DFT results

Task: estimate the DFT (r2SCAN) result for Pr$_2$ZnSb$_4$ (P$\bar{4}$m2).
Answer: incompressibility 62 GPa

Q: What does DFT (r2SCAN) give for Y$_5$Si$_3$H (P6$_3$/mcm)?
A: The incompressibility is 81 GPa.